At the r2SCAN+D3(BJ) level, O1 S1 Sb2 Se1 in No. 12 shows a conventional cell volume of 454.0 Å³ and a number of formula units Z of 4.
According to PBE+D3(BJ), Hf2 Se6 Zr1 in No. 164 has a cell volume V (9 atoms) of 218.7 Å³.
At the r2SCAN+rVV10 level, Cu4 Te4 Ti1 in No. 121 shows a volume of the conventional unit cell of 420.1 Å³ and a number of atoms in the cell of 18.
According to r2SCAN+D3(BJ), C4H4TlI3N2 in No. 2 has a unit cell volume (28 atoms) of 580.9 Å³.
According to r2SCAN, TaVAl in Imma has a unit cell volume (12 atoms) of 184.5 Å³ and a volume per atom of 15.38 Å³.
At the PBEsol level, Te1 Zr2 in No. 63 shows a unit cell volume (Z = 4) of 258.4 Å³.
According to HSE06, Se8 Ti1 Zr3 in No. 215 has a cell volume V (12 atoms) of 277.3 Å³.
According to r2SCAN+rVV10, LiCaMgAl2SbTe4 in P1 has a cell volume V of 328.6 Å³, a number of formula units Z of 1 and a volume per atom of 32.86 Å³.
According to r2SCAN+rVV10, Ag1 Ge1 Sb2 in No. 6 has a conventional cell volume (80 atoms) of 2012 Å³.
According to LDA, Ca3 Ge1 O5 in No. 215 has a cell volume V of 124.3 Å³ and a number of atoms in the cell of 9.
At the r2SCAN+D3(BJ) level, Cu2 Hf1 Te3 in No. 11 shows a cell volume V (Z = 2) of 305.6 Å³.
According to LDA, Ca1 Cu2 Ge1 Te4 in No. 121 has a unit cell volume of 465.5 Å³ and a number of formula units Z of 2.
According to r2SCAN, SrPb3 in Pm-3m has a cell volume V of 126.0 Å³ and a number of formula units Z of 1.
According to r2SCAN, orthoferrite TmFeO3 has a unit-cell volume (Z = 4) of 217.8 Å³.
At the r2SCAN level, Bi1 Ga1 O3 in No. 8 shows a unit-cell volume of 130.3 Å³ and a number of atoms in the cell of 10.
According to r2SCAN, Ga2 In5 Sn2 in No. 12 has a unit-cell volume of 470.0 Å³ and a number of formula units Z of 2.
At the r2SCAN+rVV10 level, Br6 Ge2 Sn1 in No. 12 shows a volume of the conventional unit cell of 555.7 Å³ and a number of atoms in the cell of 18.
According to PBEsol, Ag2TaNbO6 in C2 has a cell volume V of 320.9 Å³ and a number of formula units Z of 2.
According to r2SCAN, Co1 Cu1 Ti1 in No. 107 has a cell volume of 76.32 Å³, a number of formula units Z of 2 and a volume per atom of 12.72 Å³.
At the r2SCAN+U level, Cu1 Nd2 O14 S2 Te2 in No. 2 shows a unit cell volume (Z = 1) of 297.2 Å³.
According to PBEsol, Al2 As1 In2 N3 in No. 8 has a volume of the conventional unit cell (16 atoms) of 247.2 Å³.
According to OFR2, N2 Ta1 W1 in No. 26 has a cell volume of 98.14 Å³, a number of atoms in the cell of 8 and a volume per atom of 12.27 Å³.
According to r2SCAN, F4 Lu1 Na1 in No. 36 has a cell volume V (24 atoms) of 401.0 Å³ and a volume per atom of 16.71 Å³.
According to r2SCAN, Lu2 Ni1 Sb2 in No. 115 has a unit cell volume (5 atoms) of 117.0 Å³.